{"formula": "YNi4Zn", "sg": "P-6m2", "xc": "r²SCAN", "minimum Ni–Ni interatomic distance [Å]": 2.40, "first-neighbor distance r(Ni–Zn) [Å]": 2.43, "first-neighbor distance r(Y–Ni) [Å]": 2.85}
{"formula": "C13H11NO5S", "sg": "P-1", "xc": "r2SCAN+rVV10", "first-neighbor distance r(C–H) [Å]": 1.08, "first-neighbor distance r(C–O) [Å]": 1.19, "first-neighbor distance r(O–N) [Å]": 1.37, "minimum C–C interatomic distance [Å]": 1.38, "first-neighbor distance r(C–S) [Å]": 1.79}